First-principles data

| Crystal | Space group | Functional | Result |
|---|---|---|---|
| Li4ZrRuO6 | C2 | r2SCAN | cell volume (Z = 2) 229.7 Å³ |
| ScPb2BiO6 | Amm2 | r2SCAN | cell volume 293.6 Å³; number of formula units Z 2 |
| CrLi<sub>3</sub>O<sub>6</sub>V<sub>2</sub> | C2/m | r2SCAN+U | cell volume 213.1 Å³; number of atoms in the cell 24 |
| BaHf<sub>3</sub>O<sub>9</sub>Sr<sub>2</sub> | P-3m1 | PBE | cell volume (Z = 1) 214.5 Å³ |
| Mg<sub>2</sub>Pb<sub>3</sub>SSe<sub>3</sub>Te | Imm2 | PET-OMat-S (machine-learned potential) | cell volume (Z = 2) 544.6 Å³ |
| BaO<sub>5</sub>Ru<sub>2</sub> | P3m1 | r2SCAN | cell volume 403.2 Å³; number of formula units Z 4 |
| α-CaF<sub>2</sub> | - | r2SCAN | cell volume 160.9 Å³; number of atoms in the cell 12 |
| ordered Hg<sub>0.5</sub>Zn<sub>0.5</sub>O | Cmmm | PBE | cell volume (16 atoms) 254.8 Å³ |
| GeN<sub>4</sub>Si<sub>2</sub> | Cc | GFN1-xTB (tight binding) | cell volume (28 atoms) 304.4 Å³ |
| BaCoLa<sub>2</sub>O<sub>12</sub>SrTe<sub>2</sub> | R3 | r2SCAN | cell volume (hexagonal axes) 766.0 Å³; number of atoms in the cell 57 |
| Br<sub>4</sub>Cs<sub>2</sub>F<sub>2</sub>V | I4/mmm | HSE06 | cell volume 623.9 Å³; number of formula units Z 2 |
| Cr2Pd3Ir3 | Fmmm | PBEsol | cell volume (32 atoms) 438.3 Å³ |
| FrCsMnF5 | Pmmm | r2SCAN | cell volume 178.0 Å³; number of atoms in the cell 8 |
| Ge<sub>2</sub>La<sub>2</sub>Te | R-3m | PET-OMAD-S (machine-learned potential) | cell volume (hexagonal axes) 409.6 Å³; number of atoms in the cell 15 |
| C<sub>11</sub>H<sub>11</sub>ClN<sub>2</sub>O<sub>2</sub>S | P-1 | r2SCAN+rVV10 | cell volume (56 atoms) 568.4 Å³; volume per atom 10.15 Å³ |
| AlHf<sub>4</sub>N<sub>2</sub>NaSb<sub>2</sub> | P6<sub>3</sub>/mmc | r2SCAN+rVV10 | cell volume 355.0 Å³; number of formula units Z 2 |
| NiTe<sub>2</sub>Zr<sub>6</sub> | P-62m | SevenNet-l3i5 (machine-learned potential) | cell volume 192.7 Å³; number of atoms in the cell 9 |
| ScNi5 | P6/mmm | MACE-MPA-0 (machine-learned potential) | cell volume (Z = 1) 77.60 Å³ |
| MoO<sub>5</sub>W | I4mm | PBE | cell volume (Z = 2) 251.1 Å³ |
| As<sub>2</sub>TeZn | R3m | r2SCAN+D3(BJ) | cell volume (hexagonal axes, Z = 3) 297.3 Å³ |
| BiGa<sub>3</sub>GeLiSb | R3m | r2SCAN+D4 | cell volume (hexagonal axes) 509.7 Å³; number of formula units Z 3 |
| AcBrO | P4/nmm | r2SCAN | cell volume (Z = 2) 141.0 Å³ |
| Li4MgZn3As4 | P-43m | PBEsol | cell volume 211.0 Å³; number of formula units Z 1; volume per atom 17.59 Å³ |
| Cl<sub>3</sub>Zr | R-3c | r2SCAN+rVV10 | cell volume (hexagonal axes, Z = 6) 596.6 Å³; volume per atom 24.86 Å³ |